Computed values

Compound & Space group & Method & Result \\
\hline
Ag2MnAsS4 & #82 & DFT-r2SCAN & unit cell volume 361.4 Å³; number of formula units Z 2 \\
phi-AgIn2 & #140 & DFT-PBE & unit cell volume (12 atoms) 285.3 Å³ \\